Simulation summary

With r2SCAN, we obtain for tetragonal Ir6FeMg (space group P4/mmm, #123) a DOS at the Fermi level of 0.83 per eV per atom.